hexagonal silicon telluride (space group P6122) | AMSET without the carriers' screening of phonons (r2SCAN's bands fitted to HSE06's, with spin-orbit coupling) | AMSET-predicted Seebeck coefficient α at 900 K for 10¹⁹ cm⁻³ electron doping -500 μV K⁻¹